## TlFeBr₄ (thallium iron bromide) (I4₁/amd)
hybrid DFT (HSE06) results
theoretical band gap: 2.80 eV

## CaPb4Se5 (I4/mmm)
r2SCAN+rVV10 shifted to the HSE06 gap results
theoretical onset above band gap: 0.07 eV
onset of direct absorption at 10 per μm: 1.94 eV
direct absorption at 589 nm: 15 per μm
efficiency of an ideal solar cell 0.5 μm thick by direct absorption: 29.5 %

## La-Mg compound LaMg₂ (P6/mmm)
DFT (r2SCAN) results
resistivity times mean free path along worst axis: 24.1 ×10⁻¹⁶ Ω m²

## C₅H₇BrO₂Pd (P-1)
r2SCAN+rVV10 results
mean Bader charge (Pd): 0.41 e
mean Bader charge (H): 0.09 e
mean Bader charge (C): 0.35 e
mean Bader charge (O): -1.19 e
mean Bader charge (Br): -0.43 e